Compound & Symmetry & System & Theory & Remark & Substitution energy [eV] \\
\hline
hexagonal Cu3Mg2Zn & P63/mmc & zinc-site lithium, 1 out of 6 & HSE06 & - & 0.39 \\
monoclinic KLaO6Ti2 & C2/m & oxygen-site sulfur (4-fold site), 1 out of 18 & r²SCAN & - & 2.72 \\
cubic AgCo4Hf & F-43m & cobalt-site rhodium, 1 out of 16 & HSE06 & doubtful: the cell isn't fully relaxed & -0.91 \\
Ruddlesden–Popper O7Sr3Ti2 & - & titanium-site zirconium, 1 out of 8 & PET-OMat-S+D3(BJ) (machine-learned potential) & - & -0.30 \\
rhombohedral Sb2Se2Te & R-3m & antimony-site tantalum, 1 out of 14 & HSE06 & doubtful: it includes the strain energy of another functional's geometry & -0.06 \\
orthorhombic Ge3Mo12Pt & Pmmm & germanium-site arsenic (site 2 of 2), 1 out of 6 & r2SCAN+SOC & doubtful: it includes the strain energy of another functional's geometry & 0.35 \\
trigonal HgPSb & P3m1 & antimony-site bismuth, 1 out of 9 & HSE06 & doubtful: it includes the strain energy of another functional's geometry & 0.08 \\
tetragonal AgCaF4 & I4/mcm & fluorine-site chlorine, 1 out of 16 & SevenNet-l3i5 (machine-learned potential) & - & 2.23 \\
orthorhombic AgBaS2SeY & Cmcm & selenium-site bromine, 1 out of 6 & r2SCAN+D3(BJ) & - & 1.01 \\
rhombohedral Ag3AuIn & R3m & indium-site magnesium, 1 out of 7 & PBEsol & doubtful & -0.77 \\
BaSr2AlO4F & I4/mcm & Y substituting for Sr, 1 in 8 & SCAN+rVV10 & doubtful: it includes the strain energy of another functional's geometry & 1.53 \\
MgLaNi2As2 & C2/m & Cd substituting for Mg, 1 in 4 & r²SCAN & - & 1.35 \\
B2 CoGa & Pm-3m & Na substituting for Co, 1 in 16 & optPBE-vdW & doubtful: it includes the strain energy of another functional's geometry & 1.85 \\
tetragonal GeS2 (germanium disulfide) & I-42d & sulfur-site silicon, 1 out of 20 & vdW-DF3-opt2 & doubtful: it relaxed to a cell whose proportions differ from the given one's by over 8% & 2.01 \\
orthorhombic AlInN4Sc2 & Cmmm & scandium-site hafnium, 1 out of 8 & LDA & doubtful: it includes the strain energy of another functional's geometry & 0.23 \\
rhombohedral CaIrO6Sr3 & R-3c & oxygen-site phosphorus, 1 out of 24 & vdW-DF-cx & doubtful: it includes the strain energy of another functional's geometry & 5.39 \\